DFT results

calcium molybdenum oxide (CaMoO$_4$) (I4$_1$/amd) | r²SCAN | electronic permittivity: 3.22 | ionic permittivity: 5.03 | refractive index: 1.79 | birefringence: 0.084 | reflectance below the gap: 0.081 | electronic polarisability: 9.06 Å³ per formula unit; vs experiment: CaMoO4 (powellite, I41/a): refractive index = 1.97 (at 589 nm, single listed index), size of the birefringence = 0.011 (at 589 nm)
lead zirconium oxide (PbZrO$_3$) (R$\bar{3}$c) | r²SCAN (remark: has imaginary modes) | electronic permittivity: 5.97 | refractive index: 2.44 | birefringence: 0.037 | reflectance below the gap: 0.176 | electronic polarisability: 10.5 Å³ per formula unit | highest polar longitudinal frequency: 649 cm-1; vs experiment: PbZrO3 (Pbam): electronic permittivity = 4.8, refractive index = 2.16 (at 589 nm, least principal value)
zinc nickel titanium oxide (ZnNiTiO$_4$) (Imma) | r2SCAN+U and HSE06 | electronic permittivity: 4.58 | ionic permittivity: 34.5 | refractive index: 2.14 | birefringence: 0.152 | reflectance below the gap: 0.132 | electronic polarisability: 9.64 Å³ per formula unit
yttrium magnesium platinum oxide (Y$_2$MgPtO$_6$) (P2$_1$/c) | HSE06 | electronic permittivity: 4.43 | refractive index: 2.10 | birefringence: 0.048 | reflectance below the gap: 0.127 | electronic polarisability: 14.6 Å³ per formula unit